DFT (r2SCAN) predicts that SnPtCa2O6 [P21/c] has a unit cell volume of 239.6 Å³ and a number of formula units Z of 2.
r²SCAN+rVV10 gives Ba2ZnS3 [Pnma] a unit cell volume (24 atoms) of 634.3 Å³.
DFT (r2SCAN) gives ZnCu2Ir [I4/mmm] a unit cell volume of 101.7 Å³, a number of formula units Z of 2 and a volume per atom of 12.71 Å³.
DFT (r2SCAN) predicts that Ta2BaF6 [P-31m] has a unit cell volume of 134.3 Å³ and a number of atoms in the cell of 9.
DFT (r2SCAN) gives Cd2GeSiP4 [I-4] a unit cell volume (16 atoms) of 349.0 Å³ and a volume per atom of 21.81 Å³.
r²SCAN+rVV10 predicts that ReNbS3Se [P3m1] has a unit cell volume (Z = 1) of 115.4 Å³.
PET-OMAD-S (machine-learned potential) gives GaIn2BSb4 [Pmm2] a unit cell volume of 225.8 Å³, a number of formula units Z of 1 and a volume per atom of 28.23 Å³.
DFT (r2SCAN) gives In4RhBa [Cmcm] a unit cell volume (24 atoms) of 617.8 Å³.
BEEF-vdW predicts that CoRuTi2Sb2 [R3m] has a unit cell volume (hexagonal axes) of 330.9 Å³ and a number of atoms in the cell of 18.
DFT (r2SCAN) predicts that PtPdSi [I-4m2] has a unit cell volume (Z = 2) of 92.07 Å³.
DFT (r2SCAN) predicts that Ge2Bi2Te5 [P1] has a unit cell volume of 302.3 Å³, a number of formula units Z of 1 and a volume per atom of 33.59 Å³.
MS2 gives AuAlSiSe4 [I-4] a unit cell volume of 333.2 Å³ and a number of atoms in the cell of 14.
DFT (r2SCAN) gives CoGa3B4O12 [P-1] a unit cell volume (Z = 1) of 167.6 Å³.
SevenNet-l3i5 (machine-learned potential) gives Hf3V3Al6C10 [P-3m1] a unit cell volume of 241.3 Å³ and a number of formula units Z of 1.
PET-OMat-S (machine-learned potential) gives RhAlLi2O4 [P2/m] a unit cell volume (Z = 1) of 71.82 Å³.
DFT-PBEsol predicts that AlY6Sb2 [P-62m] has a unit cell volume of 245.2 Å³, a number of atoms in the cell of 9 and a volume per atom of 27.24 Å³.
N12 predicts that InCd2LiSe4 [I-42m] has a unit cell volume of 435.9 Å³ and a number of formula units Z of 2.
hybrid DFT (HSE06) gives Cu3NaS2 [P-3m1] a unit cell volume of 132.7 Å³ and a number of formula units Z of 1.
MACE-MPA-0 (machine-learned potential) gives BiBaS3 [P-1] a unit cell volume (Z = 2) of 300.5 Å³.
DFT-PBEsol predicts that Ni2AgIn2 [P-3m1] has a unit cell volume of 167.0 Å³, a number of atoms in the cell of 10 and a volume per atom of 16.70 Å³.
DFT (r2SCAN) predicts that SrTcO3 [Pnma] has a unit cell volume of 247.4 Å³ and a number of formula units Z of 4.
DFT (r2SCAN) gives Ni4TiHf2As4 [Pm] a unit cell volume of 168.2 Å³, a number of formula units Z of 1 and a volume per atom of 15.29 Å³.
MACE-MPA-0 (machine-learned potential) gives iron platinum [Pm-3m] (remark: not the ground state) a unit cell volume (2 atoms) of 28.98 Å³.
hybrid DFT (HSE06) predicts that PdCsCl3 [Ibam] has a unit cell volume (40 atoms) of 1347 Å³.
MACE-MPA-0 (machine-learned potential) gives YAgOS [R-3m] a unit cell volume (hexagonal axes) of 427.6 Å³ and a number of atoms in the cell of 24.
DFT-PBE gives SnSiO3 [Pm-3m] a unit cell volume of 51.12 Å³, a number of formula units Z of 1 and a volume per atom of 10.22 Å³.
DFT-PBE gives BaNaPO4 [P3m1] a unit cell volume of 204.5 Å³ and a number of atoms in the cell of 14.
DFT (r2SCAN) gives InRh2Y2 [Immm] a unit cell volume (Z = 2) of 212.6 Å³.
rVV10 gives C16H4F6P2Te2 [P-1] a unit cell volume of 400.9 Å³ and a number of atoms in the cell of 30.
DFT-PBEsol gives B1 cadmium sulfide a unit cell volume (Z = 4) of 158.0 Å³.
PBE+D3(BJ) gives GaAlIn2Sb4 [I-4] a unit cell volume (16 atoms) of 512.6 Å³.
PET-MAD-S 1.6+D3(BJ) (machine-learned potential) predicts that Po3AsP [P2/c] has a unit cell volume (Z = 4) of 599.5 Å³.